Sr2Mg3Cu2 in C2/m / r2SCAN / energy above hull: 45 meV/atom / cohesive energy: 2.42 eV/atom / states at Fermi level: 0.49 per eV per atom / unenhanced Sommerfeld coefficient: 8.05 mJ/(mol K²) / density: 3.50 g/cm³
Mg2Ni3Sn in P63/mmc / r2SCAN / energy above hull: 7 meV/atom / cohesive energy: 3.66 eV/atom / states at Fermi level: 0.44 per eV per atom / unenhanced Sommerfeld coefficient: 6.18 mJ/(mol K²) / density: 6.40 g/cm³ / formation energy with spin-orbit coupling: -0.222 eV/atom
Gd2ThMg in P4/mmm / r2SCAN / energy above hull: 18 meV/atom / cohesive energy: 3.95 eV/atom / states at Fermi level: 0.67 per eV per atom / unenhanced Sommerfeld coefficient: 6.32 mJ/(mol K²) / density: 7.88 g/cm³ / formation energy with spin-orbit coupling: -0.030 eV/atom
Y5Fe2 in C2/c / r2SCAN / energy above hull: 164 meV/atom / cohesive energy: 4.12 eV/atom / states at Fermi level: 1.11 per eV per atom / unenhanced Sommerfeld coefficient: 18.34 mJ/(mol K²) / density: 4.93 g/cm³